{"formula": "Al8MnB18", "sg": "R-3m", "xc": "DFT (r2SCAN)", "formation energy [eV/atom]": -0.07}
{"formula": "Sn3Pd12W", "sg": "P4/mmm", "xc": "DFT (r2SCAN)", "plasma frequency [eV]": 2.50, "rms Fermi velocity [×10⁵ m/s]": 3.40, "resistivity times mean free path [×10⁻¹⁶ Ω m²]": 28.8, "lowest plasma frequency [eV]": 1.65, "highest plasma frequency [eV]": 2.83, "resistivity times mean free path along best axis [×10⁻¹⁶ Ω m²]": 22.9}
{"formula": "IrNiMn2", "sg": "I-4m2", "case": "193Ir Mössbauer effect", "xc": "DFT (r2SCAN)", "isomer shift against Ir metal (Ir) [mm/s]": 0.98}
{"formula": "Cr3Se3S", "sg": "Cm", "xc": "DFT (r2SCAN)", "net magnetic moment [μB/atom]": 1.43}
{"formula": "VIrGa", "sg": "P-62m", "xc": "DFT (r2SCAN)", "states at the Fermi level per eV per atom of its element (V 3d)": 0.62, "states at the Fermi level per eV per atom of its element (Ir 5d)": 0.17, "states at the Fermi level per eV per atom of its element (Ga 4s)": 0.005, "states at the Fermi level per eV per atom of its element (Ga 4p)": 0.11}
{"formula": "NpNa2RbCl6", "sg": "R3", "xc": "r²SCAN+U", "energy above hull [meV/atom]": 45, "density [g/cm³]": 3.23}
{"formula": "Rh2Y7S2", "sg": "Imm2", "xc": "DFT (r2SCAN)", "interband ε2 (3 eV)": 10, "interband ε2 (5 eV)": 7.4}
{"formula": "hafnium(IV) telluride (HfTe2)", "sg": "P63mc", "case": "under biaxial strain of -0.8% in the (0001) plane", "xc": "r²SCAN+D3(BJ)", "density of states within about 0.2 eV of the Fermi level [states/eV per atom]": 0.213, "energy relative to the unstrained cell [meV/atom]": 1.254, "mean in-plane stress, positive in tension [GPa]": -0.759}